Simulation summary

Crystal & Space group & Case & Method & Remark & Result \\
\hline
AgIn(SO$_{4}$)$_{2}$ & No. 12 & interstitial indium & hybrid DFT (HSE06) & - & (3+/1+) CTL above the VBM 1.17 eV; (3+/1+) CTL below the CBM 3.14 eV \\
Ba3AlF9 & Pnma & interstitial H & r2SCAN with HSE06 band edges & - & (1+/1−) CTL above the VBM 5.83 eV; (1+/1−) CTL below the CBM 3.12 eV \\
AsS$_{2}$ & No. 4 & hydrogen at an interstitial site & r2SCAN+rVV10 with HSE06 band edges & further charges may be stable & (1+/1−) CTL above the VBM 1.35 eV; (1+/1−) CTL below the CBM 0.71 eV \\
IrS$_{2}$ & No. 62 & fluorine on the sulfur site, site 4c at 0.49 0.25 0.72 & hybrid DFT (HSE06) & - & (1+/0) CTL above the VBM 0.89 eV; (1+/0) CTL below the CBM 0.24 eV; (0/1−) CTL above the VBM 1.07 eV; (0/1−) CTL below the CBM 0.06 eV \\
a-Si$_{4}$N$_{2}$O$_{5}$ & - & titanium on the silicon site, mean over sites & hybrid DFT (HSE06) & this method failed its lab check in oxides; a learned potential made the glass; HSE06 spreads holes too much in silica; the carrier often lies away from the defect & (1+/0) CTL above the VBM 0.17 eV; (1+/0) CTL below the CBM 5.28 eV \\
Sc$_{2}$Se$_{3}$ & No. 70 & cobalt on the scandium site, site 16g at 0.12 0.12 0.04 & hybrid DFT (HSE06) & - & (0/1−) CTL above the VBM 0.01 eV; (0/1−) CTL below the CBM 1.45 eV \\
HP3-SiS$_{2}$ & - & boron on the silicon site & r2SCAN with HSE06 band edges & further charges may be stable & (1+/0) CTL above the VBM 0.94 eV; (1+/0) CTL below the CBM 3.26 eV; (0/1−) CTL above the VBM 1.02 eV; (0/1−) CTL below the CBM 3.18 eV \\
trigonal YOF & - & tungsten at an interstitial site & DD-RSH-CAM & further charges may be stable & (6+/4+) CTL above the VBM 2.50 eV; (6+/4+) CTL below the CBM 6.04 eV; (4+/3+) CTL above the VBM 3.56 eV; (4+/3+) CTL below the CBM 4.97 eV; (3+/2+) CTL above the VBM 3.79 eV; (3+/2+) CTL below the CBM 4.75 eV \\
Lu$_{2}$Ti$_{4}$O$_{11}$ & No. 15 & niobium on the titanium site, site 8f at 0.03 0.48 0.4 & hybrid DFT (HSE06) & - & (1+/0) CTL above the VBM 4.04 eV; (1+/0) CTL below the CBM 0.77 eV; (0/1−) CTL above the VBM 4.69 eV; (0/1−) CTL below the CBM 0.12 eV \\
3C-SiC & F-43m & F on C's site & r2SCAN with HSE06 band edges & further charges may be stable & (3+/2+) CTL above the VBM 1.15 eV; (3+/2+) CTL below the CBM 1.08 eV; (2+/1+) CTL above the VBM 1.63 eV; (2+/1+) CTL below the CBM 0.60 eV; (1+/0) CTL below the CBM 0.04 eV \\
Ruddlesden-Popper Ba$_{2}$ZrO$_{4}$ & - & potassium on the barium site & hybrid DFT (HSE06) & further charges may be stable & (1+/1−) CTL above the VBM 0.70 eV; (1+/1−) CTL below the CBM 3.90 eV \\
La$_{3}$AgSiS$_{7}$ & No. 173 & nitrogen on the sulfur site, site 6c at 0.12 0.59 0.77 & hybrid DFT (HSE06) & - & (1+/1−) CTL above the VBM 0.94 eV; (1+/1−) CTL below the CBM 1.86 eV \\
Ag2HgSSnTe3 & Cm & silver vacancy & r2SCAN+rVV10 with HSE06 band edges & - & (0/1−) CTL above the VBM 0.03 eV; (0/1−) CTL below the CBM 0.52 eV \\
Zn$_{3}$Te$_{2}$Se & No. 9 & zinc vacancy, site 4a at 0 0.08 0 & hybrid DFT (HSE06) & - & (2+/1−) CTL above the VBM 0.21 eV; (2+/1−) CTL below the CBM 2.01 eV; (1−/2−) CTL above the VBM 0.22 eV; (1−/2−) CTL below the CBM 2.01 eV \\
Sr3B6O11F2 & P21 & O vacancy, site 2a at 0.31 0.02 0.69 & DD-RSH-CAM & further charges may be stable & (2+/0) CTL above the VBM 5.58 eV; (2+/0) CTL below the CBM 4.25 eV \\
m-ZrO$_{2}$ & - & hafnium on the zirconium site complexed with aluminum on the zirconium site & PBE0 & - & (0/1−) CTL above the VBM 1.29 eV \\
Cd$_{2}$Ge$_{2}$As$_{3}$P & No. 5 & indium on the cadmium site & r2SCAN+rVV10 with HSE06 band edges & - & (1+/0) CTL above the VBM 0.81 eV; (1+/0) CTL below the CBM 0.00 eV \\
beta-PbO & - & nitrogen on the oxygen site & r2SCAN+rVV10 with HSE06 band edges & - & (0/1−) CTL above the VBM 1.13 eV; (0/1−) CTL below the CBM 1.82 eV \\
Na2SiO2(OH)2·4H2O & P-1 & interstitial H & r2SCAN+rVV10 with HSE06 band edges & - & (1+/1−) CTL above the VBM 4.11 eV; (1+/1−) CTL below the CBM 2.29 eV \\
MgHgCd$_{2}$S$_{4}$ & No. 121 & sulfur vacancy & DD-RSH-CAM & - & (2+/0) CTL above the VBM 1.65 eV; (2+/0) CTL below the CBM 1.14 eV \\
Sr$_{2}$In$_{2}$O$_{5}$ & No. 12 & praseodymium on the strontium site & hybrid DFT (HSE06) & 4f levels left out & (1+/0) CTL above the VBM 3.01 eV; (1+/0) CTL below the CBM 0.02 eV \\
BiRhS & No. 198 & bismuth vacancy & r2SCAN with HSE06 band edges & further charges may be stable & (2+/1+) CTL above the VBM 0.23 eV; (2+/1+) CTL below the CBM 0.71 eV; (1+/0) CTL above the VBM 0.59 eV; (1+/0) CTL below the CBM 0.34 eV \\
InGaZnO$_{4}$ & No. 10 & tungsten on the indium site complexed with tin on the indium site, an ordered alloy & hybrid DFT (HSE06) & - & (3+/2+) CTL above the VBM 2.27 eV; (3+/2+) CTL below the CBM 0.71 eV \\
Rb4Mg3H10 & Cmce & Er on Mg's site, site 8f at 0 0.12 0.84 & r2SCAN with HSE06 band edges & 4f levels left out & (1+/0) CTL above the VBM 3.00 eV; (1+/0) CTL below the CBM 1.47 eV; (0/1−) CTL above the VBM 4.13 eV; (0/1−) CTL below the CBM 0.33 eV \\
SiSe$_{2}$ & No. 140 & boron on the silicon site & r2SCAN+rVV10 with HSE06 band edges & - & (0/1−) CTL above the VBM 0.95 eV; (0/1−) CTL below the CBM 1.56 eV \\
CuBS$_{2}$ & No. 122 & chromium on the copper site & DD-RSH-CAM & - & (1+/0) CTL above the VBM 1.60 eV; (1+/0) CTL below the CBM 1.52 eV \\
Bi$_{12}$SnO$_{20}$ & No. 197 & lead on the bismuth site & hybrid DFT (HSE06) & - & (1+/1−) CTL above the VBM 1.04 eV; (1+/1−) CTL below the CBM 2.47 eV \\
Sb2O3 & Pccn & Mg on Sb's site & r2SCAN with HSE06 band edges & further charges may be stable & (0/1−) CTL above the VBM 0.39 eV; (0/1−) CTL below the CBM 2.81 eV \\
cubic double perovskite Sr$_{2}$AlNbO$_{6}$ & - & lanthanum on the strontium site & hybrid DFT (HSE06) & further charges may be stable & (1+/0) CTL above the VBM 4.12 eV; (1+/0) CTL below the CBM 0.39 eV \\
AlSiP$_{3}$ & No. 62 & sulfur on the phosphorus site, site 4c at 0.11 0.25 0.09 & hybrid DFT (HSE06) & - & (1+/0) CTL above the VBM 0.86 eV; (1+/0) CTL below the CBM 0.01 eV \\
La$_{2}$W$_{2}$O$_{9}$ & No. 2 & lanthanum antisite on the tungsten site, site 2i at 0.34 0.35 0.8 & DD-RSH-CAM & - & (3+/2+) CTL above the VBM 1.23 eV; (3+/2+) CTL below the CBM 4.36 eV; (2+/1+) CTL above the VBM 2.22 eV; (2+/1+) CTL below the CBM 3.37 eV; (1+/0) CTL above the VBM 2.68 eV; (1+/0) CTL below the CBM 2.91 eV \\
scheelite-type YVO4 & I41/a & interstitial V & r2SCAN with HSE06 band edges & - & (5+/4+) CTL above the VBM 0.77 eV; (5+/4+) CTL below the CBM 3.63 eV; (4+/3+) CTL above the VBM 1.27 eV; (4+/3+) CTL below the CBM 3.13 eV; (3+/2+) CTL above the VBM 2.18 eV; (3+/2+) CTL below the CBM 2.22 eV \\